DFT results

LiCoCrO4 (space group C2/c) by r²SCAN+U -> conventional cell volume 262.4 Å³, number of formula units Z 4, volume per atom 9.370 Å³
Li2TlGaSe4 (space group Aem2) by PET-OMAD-S (machine-learned potential) -> conventional cell volume (32 atoms) 799.1 Å³